When Ir6Rh6TiAl3 (space group Fmm2) is calculated with HSE06 hybrid DFT, the unit-cell volume (64 atoms) is 880.5 Å³.

We ran PET-OMAD-S+D3(BJ) (machine-learned potential) on Al2PAs (space group P-4m2, #115) and found that its unit-cell volume is 84.24 Å³ and its number of formula units Z is 1.

We ran r2SCAN+D4 on AgBiS2 (space group P-3m1, #164) and found that its unit-cell volume (4 atoms) is 89.40 Å³.

When CaIrO3-type Al2O3 (space group Cmcm, #63) is calculated with r2SCAN meta-GGA, the unit-cell volume is 163.4 Å³ and the number of atoms in the cell is 20.

We ran DFT (PBE) on CoNiSi4 (space group P4/nmm, #129) and found that its unit-cell volume (12 atoms) is 156.2 Å³.

When GdPd3 (space group Pm-3m) is calculated with MACE-MPA-0 (machine-learned potential), the unit-cell volume is 72.55 Å³ and the number of atoms in the cell is 4.

When Mn2NiRh9 (space group P4/mmm, #123) is calculated with r2SCAN meta-GGA, the unit-cell volume is 162.2 Å³, the number of formula units Z is 1 and the volume per atom is 13.52 Å³.

We ran DFT (PBEsol) on Ca6MgCd3Al2 (space group I4mm) and found that its unit-cell volume is 636.9 Å³ and its number of formula units Z is 2.

We ran EAM (force field) on PtPdNi2 (space group R-3m, #166) and found that its unit-cell volume (hexagonal axes) is 318.1 Å³ and its number of atoms in the cell is 24.

When La2NiIr (space group Cm, #8) is calculated with mBEEF, the unit-cell volume (Z = 2) is 222.7 Å³.

We ran r2SCAN+D4 on Tl4PbTe3 (space group I4/mcm, #140) and found that its unit-cell volume (Z = 4) is 1051 Å³.

We ran r2SCAN meta-GGA on InBiS2 (space group R-3m, #166) and found that its unit-cell volume (hexagonal axes, 12 atoms) is 309.2 Å³.

We ran r2SCAN+U on CrCO3 (space group C2/c, #15) and found that its unit-cell volume (Z = 4) is 205.6 Å³.

When Cr3Si-type Nb3Al is calculated with r2SCAN meta-GGA, the unit-cell volume (Z = 2) is 139.4 Å³.

When Rb2LaCo4Ge4 (space group I4/mmm) is calculated with r2SCAN+rVV10, the unit-cell volume is 541.9 Å³ and the number of formula units Z is 2.

We ran MACE-MPA-0 (machine-learned potential) on ZrTiMoN3 (space group I4mm, #107) and found that its unit-cell volume (12 atoms) is 131.0 Å³ and its volume per atom is 10.91 Å³.

We ran r2SCAN meta-GGA on BaBi2SnS6 (space group P21/m, #11) and found that its unit-cell volume is 502.8 Å³ and its number of atoms in the cell is 20.

We ran r2SCAN+rVV10 on Na2Bi2Al3F17 (space group C2/m) and found that its unit-cell volume is 588.5 Å³, its number of atoms in the cell is 48 and its volume per atom is 12.26 Å³.

When LiAuS (space group Fddd, #70) is calculated with DFT-LDA, the unit-cell volume (Z = 16) is 841.4 Å³ and the volume per atom is 17.53 Å³.

When TiSiO4 (space group P63mc) is calculated with SevenNet-0 (machine-learned potential), the unit-cell volume is 250.8 Å³, the number of formula units Z is 2 and the volume per atom is 20.90 Å³.

We ran DFT (PBEsol) on Pb3PSb (space group Pmm2, #25) and found that its unit-cell volume is 169.0 Å³ and its number of formula units Z is 1.

We ran r2SCAN meta-GGA on Ga2Ge7 (space group Pmna) and found that its unit-cell volume is 1606 Å³, its number of atoms in the cell is 72 and its volume per atom is 22.30 Å³.

We ran r2SCAN meta-GGA on Ni4Ga3Ge (space group P4/mmm) and found that its unit-cell volume (Z = 1) is 96.54 Å³ and its volume per atom is 12.07 Å³.

When C10H12N4O5S (space group P1, #1) is calculated with r2SCAN+rVV10, the unit-cell volume is 292.5 Å³, the number of formula units Z is 1 and the volume per atom is 9.140 Å³.

When Sn2PbGe3Te6 (space group P1, #1) is calculated with HSE06 hybrid DFT, the unit-cell volume is 369.9 Å³ and the number of atoms in the cell is 12.

When Pd12Cu6Ge (space group R-3, #148) is calculated with r2SCAN meta-GGA, the unit-cell volume (hexagonal axes, Z = 3) is 791.7 Å³.

When RbAlO2 (space group Fd-3m, #227) is calculated with HSE06 hybrid DFT, the unit-cell volume is 518.4 Å³ and the number of atoms in the cell is 32.

When TiSi (space group Cmmm) is calculated with SevenNet-l3i5 (machine-learned potential), the unit-cell volume is 58.71 Å³ and the number of formula units Z is 2.

We ran rev-vdW-DF2 on MoSeTe (space group P63mc, #186) and found that its unit-cell volume is 137.3 Å³ and its number of atoms in the cell is 6.

We ran MACE-MPA-0 (machine-learned potential) on Ti4FeZn (space group P4/mmm, #123) and found that its unit-cell volume (Z = 1) is 92.70 Å³.

When MnNiAs (space group P63mc) is calculated with r2SCAN meta-GGA, the unit-cell volume (12 atoms) is 173.2 Å³.

When InScAu2Si2 (space group P-6m2, #187) is calculated with HSE06 hybrid DFT, the unit-cell volume (Z = 1) is 109.3 Å³.